Simulation summary

Compound; Space group; Functional; Result
SrPdF₆; Fm3̄m; DFT-HSE06; "conventional cell volume 637.6 Å³; number of formula units Z 4"
LiGa₃; Pm3̄m; DFT-r2SCAN; unit cell volume (4 atoms) 64.02 Å³